Formula	Symmetry	Method	HSE06 direct–fundamental gap difference including SOC [eV]	Decrease in the HSE06 bandgap on including SOC [eV]
YAl3B3O12H3	Cc	HSE06 with spin-orbit coupling	0.00	0.00